{"compound": "GaAlAs2", "space_group": "Cm", "method": "MACE-MPA-0 (machine-learned potential)", "volume of the conventional unit cell [Å³]": 566.7, "number of formula units Z": 6}
{"compound": "Li12Bi3Sb", "space_group": "Imm2", "method": "SevenNet-l3i5 (machine-learned potential)", "cell volume [Å³]": 670.1, "number of formula units Z": 2}